{"formula": "La3Ni4Al7", "sg": "C2/m", "xc": "r²SCAN+rVV10", "volume of the conventional unit cell [Å³]": 506.5, "number of formula units Z": 2}
{"formula": "La2Ni2In", "sg": "Pbam", "xc": "r2SCAN meta-GGA", "cell volume V [Å³]": 457.4, "number of atoms in the cell": 20}
{"formula": "cryolite-type Na3ScCl6", "xc": "PET-OMAD-S (machine-learned potential)", "unit cell volume (20 atoms) [Å³]": 466.3}
{"formula": "FeCo3Al2", "sg": "P4/mmm", "xc": "revTPSS", "volume of the conventional unit cell [Å³]": 67.44, "number of formula units Z": 1}